First-principles data

Crystal	Symmetry	Method	Result
La$_4$RuPd$_2$	C2/m	DFT (r2SCAN)	interband imaginary permittivity ε″ at 0.5 eV 65; interband imaginary permittivity ε″ at 0.75 eV 42; interband imaginary permittivity ε″ at 1 eV 31; interband imaginary permittivity ε″ at 1.25 eV 28; interband imaginary permittivity ε″ at 1.5 eV 23; interband imaginary permittivity ε″ at 2 eV 19
Zr$_{10}$AlSnSb$_4$	I422	DFT (r2SCAN)	interband imaginary permittivity ε″ at 0.5 eV 65; interband imaginary permittivity ε″ at 0.75 eV 44; interband imaginary permittivity ε″ at 1 eV 35; interband imaginary permittivity ε″ at 1.25 eV 25; interband imaginary permittivity ε″ at 1.5 eV 20; interband imaginary permittivity ε″ at 2 eV 15
Ni$_4$Zn$_3$Sn	I4/mmm	DFT (r2SCAN)	interband imaginary permittivity ε″ at 0.5 eV 41; interband imaginary permittivity ε″ at 0.75 eV 13; interband imaginary permittivity ε″ at 1 eV 11; interband imaginary permittivity ε″ at 1.25 eV 16; interband imaginary permittivity ε″ at 1.5 eV 15; interband imaginary permittivity ε″ at 2 eV 10
Pd$_4$Sn$_3$Ge	Pm	DFT (r2SCAN)	interband imaginary permittivity ε″ at 0.5 eV 47; interband imaginary permittivity ε″ at 0.75 eV 34; interband imaginary permittivity ε″ at 1 eV 33; interband imaginary permittivity ε″ at 1.25 eV 28; interband imaginary permittivity ε″ at 1.5 eV 26; interband imaginary permittivity ε″ at 2 eV 24
Nb$_8$Al	Fmmm	DFT (r2SCAN)	interband imaginary permittivity ε″ at 3 eV 15; interband imaginary permittivity ε″ at 5 eV 14
Zr$_3$PtAl$_3$Si$_2$	P$\bar{6}$2m	DFT (r2SCAN)	interband imaginary permittivity ε″ at 0.5 eV 42; interband imaginary permittivity ε″ at 0.75 eV 36; interband imaginary permittivity ε″ at 1 eV 32; interband imaginary permittivity ε″ at 1.25 eV 26; interband imaginary permittivity ε″ at 1.5 eV 24; interband imaginary permittivity ε″ at 2 eV 25
Pt8Cu2In	C2/m	DFT (r2SCAN)	interband imaginary permittivity ε″ at 3 eV 12; interband imaginary permittivity ε″ at 5 eV 5.1
Sr2Au3Al6	P-62m	DFT (r2SCAN)	interband imaginary permittivity ε″ at 3 eV 12; interband imaginary permittivity ε″ at 5 eV 4.4
U$_2$PH$_2$S	P$\bar{3}$m1	DFT (r2SCAN)	interband imaginary permittivity ε″ at 0.5 eV 18; interband imaginary permittivity ε″ at 0.75 eV 18; interband imaginary permittivity ε″ at 1 eV 14; interband imaginary permittivity ε″ at 1.25 eV 8.1; interband imaginary permittivity ε″ at 1.5 eV 5.3; interband imaginary permittivity ε″ at 2 eV 2.9
MoNi$_9$Si$_2$	P4/mmm	DFT (r2SCAN)	interband imaginary permittivity ε″ at 3 eV 15; interband imaginary permittivity ε″ at 5 eV 8.2
MgTiPt$_2$Bi$_2$	I$\bar{4}$2d	DFT (r2SCAN)	interband imaginary permittivity ε″ at 0.5 eV 16; interband imaginary permittivity ε″ at 0.75 eV 15; interband imaginary permittivity ε″ at 1 eV 15; interband imaginary permittivity ε″ at 1.25 eV 19; interband imaginary permittivity ε″ at 1.5 eV 20; interband imaginary permittivity ε″ at 2 eV 20
CoPdRhS$_4$	Imma	DFT (r2SCAN)	interband imaginary permittivity ε″ at 3 eV 12; interband imaginary permittivity ε″ at 5 eV 4.6